{"compound": "NaNb₃O₈", "space_group": "Ibam", "method": "r2SCAN meta-GGA", "ε_elec from r2SCAN": 5.69}
{"compound": "Au3Cd", "space_group": "I4/mmm", "system": "-1% uniaxial strain along [110]", "method": "r2SCAN meta-GGA", "average strain perpendicular to the loading direction [%]": 0.404}
{"compound": "MgCr2O(PO4)2", "space_group": "Pnma", "method": "r2SCAN+U shifted to the HSE06 gap", "static refractive index n(0)": 1.78, "electronic part of the relative permittivity (ε_el)": 3.16, "n(589 nm)": 1.81, "double refraction at long wavelengths": 0.053, "Δn(589 nm)": 0.054, "V-number": 41}
{"compound": "ScRu2Ga", "space_group": "Fm-3m", "method": "r2SCAN meta-GGA", "ε_2^inter(3 eV)": 7.4, "ε_2^inter(5 eV)": 13}
{"compound": "NiAs-type NbS", "system": "(11-20) surface, slab thickness = 4.9 Å", "method": "MACE-MPA-0 (machine-learned potential)", "surface formation energy [J/m2]": 1.00}
{"compound": "xenotime TbPO₄", "method": "r2SCAN+D4", "rigidity modulus μ of the isotropic aggregate [GPa]": 65.4, "polycrystalline elastic modulus E [GPa]": 172, "aggregate Poisson's ratio": 0.318, "single-crystal elastic constant C11 [GPa]": 298, "single-crystal elastic constant C12 [GPa]": 31.7, "single-crystal elastic constant C13 [GPa]": 103}
{"compound": "EuNH", "space_group": "Pnma", "method": "HSE06 hybrid DFT", "calculated E_g (direct) [eV]": 0.07}
{"compound": "Mg₂Sn₂AsP₃", "space_group": "C2", "method": "r2SCAN and r2SCAN+rVV10", "static ε_r": 10.9}
{"compound": "K₃PuF₆", "space_group": "P2₁/c", "method": "r2SCAN+U", "volume per atom [Å^3/atom]": 19.4}
{"compound": "CdZnTe₂", "space_group": "Cm", "system": "native Te interstitial, under the most favorable growth conditions for the defect", "method": "r2SCAN+rVV10 with HSE06 band edges", "defect formation energy at the valence band maximum (q = +2) [eV]": 1.47, "defect formation energy at the valence band maximum (q = +1) [eV]": 0.92, "defect formation energy at the valence band maximum (q = 0) [eV]": 1.27, "defect formation energy at the valence band maximum (q = -1) [eV]": 3.80, "defect formation energy at the valence band maximum (q = -2) [eV]": 5.43}
{"compound": "C₉H₁₃N₅S₂", "space_group": "P-1", "method": "r2SCAN+rVV10", "G [GPa]": 6.5, "modulus of elasticity in tension [GPa]": 17.1, "Poisson's ratio": 0.31, "density [g cm⁻³]": 1.55, "bulk modulus (K) [GPa]": 12.7, "Ranganathan–Ostoja-Starzewski anisotropy index": 5.9}
{"compound": "MnCl₂", "space_group": "P4/nbm", "method": "DFT-LDA", "remark": "doubtful", "direction-averaged hole mass m_h (harmonic mean) [mₑ]": 3.400}
{"compound": "KLiSeF₆", "space_group": "P312", "method": "r2SCAN meta-GGA", "electron effective mass m* [mₑ]": 1.90}
{"compound": "Na2HgSe2", "space_group": "I4/mmm", "method": "r2SCAN meta-GGA", "volume per atom [Å^3/atom]": 29.4}
{"compound": "Sc₂(CN₂)₃", "space_group": "R-3c", "system": "Si-for-N substitution", "method": "r2SCAN with HSE06 band edges", "remark": "further charges may be stable", "ZPL (h⁺ capture at q = -1) [eV]": 2.92, "E_rel (h⁺ capture at q = -1) [eV]": 0.61, "average phonon energy for hole capture in charge state -1 [meV]": 89, "S (Huang–Rhys, lower bound) for h⁺ capture at q = -1": 6.8, "classical activation energy for non-radiative capture of a hole by the defect with charge -1 [eV]": 2.18, "photoluminescence peak energy for radiative recombination of a valence-band hole with the defect in charge state -1 [eV]": 2.31}
{"compound": "Y₃CoNi₂", "space_group": "P4/mmm", "method": "r2SCAN meta-GGA", "net spin moment [μB/atom]": 0.00}
{"compound": "InGaO₂", "space_group": "R-3m", "system": "600 K", "method": "r2SCAN meta-GGA", "median free path ℓ of the phonons that carry heat [nm]": 16, "median group velocity of heat-carrying phonons [km/s]": 3.2, "median phonon scattering time for heat-carrying modes [ps]": 4.2}
{"compound": "Pt2GeSi", "space_group": "P21/m", "method": "r2SCAN meta-GGA", "silicon 3p occupation number per atom": 2.7, "occupied Si 3p band center relative to the Fermi level [eV]": -5.25}
{"compound": "m-Ag₂Mo₂O₇", "method": "r2SCAN meta-GGA", "avg. Bader vol. (Ag) [Å^3]": 18.5, "avg. Bader vol. (Mo) [Å^3]": 9.2, "avg. Bader vol. (O) [Å^3]": 13.3}
{"compound": "Sc₅RuAg₄", "space_group": "P4/mmm", "method": "PET-OMat-S (machine-learned potential)", "single-crystal elastic constant C44 [GPa]": 43.94, "Hill-averaged Poisson ratio": 0.327, "polycrystalline longitudinal sound velocity [km/s]": 4.548, "transverse elastic wave velocity in the polycrystal [km/s]": 2.308, "Θ_D (elastic) [K]": 286.1}
{"compound": "GaSe(0001) [P-6m2]/cubic ScN(100)", "method": "r2SCAN+rVV10", "ideal work of separation (W_sep) [J/m2]": 0.44, "shortest interfacial contact distance [Å]": 3.08, "interfacial dipole energy [eV]": -0.04}
{"compound": "Cu₆Zn₅In", "space_group": "Cmmm", "method": "r2SCAN meta-GGA", "unscreened intraband plasma energy [eV]": 8.65, "lowest of the three principal unscreened plasma energies [eV]": 8.45, "lowest volume plasmon energy E_p [eV]": 13.25, "plasmonic quality factor −ε_1/ε_2 at 633 nm": 1.5, "solar absorptance of an opaque sample [%]": 22, "luminous transmittance T_lum for a 10 nm thin film [%]": 39}
{"compound": "Mn₂FeSn₃", "space_group": "Cmmm", "method": "r2SCAN meta-GGA", "E_hull [meV/atom]": 22, "cohesive energy per atom [eV atom⁻¹]": 3.50, "density [g cm⁻³]": 7.44, "SOC-corrected formation energy [eV atom⁻¹]": -0.011}
{"compound": "P41212 SiO2(101) on R-3 In6WO12(0001)", "method": "r2SCAN+rVV10", "ideal work of separation (W_sep) [J/m2]": 2.11, "shortest interfacial contact distance [Å]": 1.63, "interfacial dipole energy [eV]": 1.68}
{"compound": "Y₂C₃N₆", "space_group": "C2/m", "method": "HSE06 hybrid DFT", "calculated energy gap [eV]": 3.57}
{"compound": "CsSrF₃", "space_group": "Pm-3m", "system": "electrons in the conduction band", "method": "r2SCAN + spin-orbit coupling", "highest power factor normalised by the relaxation time at 300 K [×10¹⁰ W/(m K² s)]": 2.8, "highest power factor normalised by the relaxation time at 600 K [×10¹⁰ W/(m K² s)]": 7.9, "highest power factor normalised by the relaxation time at 900 K [×10¹⁰ W/(m K² s)]": 14}
{"compound": "Ba₂SrCaSe₄", "space_group": "Cmmm", "method": "SCAN+rVV10", "remark": "doubtful", "electron effective mass m* [mₑ]": 0.41}
{"compound": "Fr5CuO2Se", "space_group": "P4/mmm", "method": "DFT (PBEsol)", "volume per atom [Å^3/atom]": 37.0}
{"compound": "cubic KF(100)/cubic FeS₂(100)", "method": "r2SCAN+rVV10", "ideal work of separation (W_sep) [J/m2]": 0.271, "shortest interfacial contact distance [Å]": 3.37, "interfacial dipole energy [eV]": -0.324}
{"compound": "Hf2MnRh", "space_group": "P4/mmm", "method": "DFT-LDA", "DOS near E_F (about ±0.2 eV) [states/eV per atom]": 0.322, "avg. Fermi velocity v_F [10⁵ m/s]": 3.780}
{"compound": "CaNi5Ge3", "space_group": "P4/mbm", "method": "r2SCAN meta-GGA", "Bader partial charge averaged over Ca sites [e]": 1.41, "Bader partial charge averaged over Ni sites [e]": -0.15, "Bader partial charge averaged over Ge sites [e]": -0.21}
{"compound": "TiTa₂O₆", "space_group": "P4₂/mnm", "method": "GW (G0W0@HSE06)", "Z_VBM": 0.63, "QP renormalization factor Z_CBM": 0.77}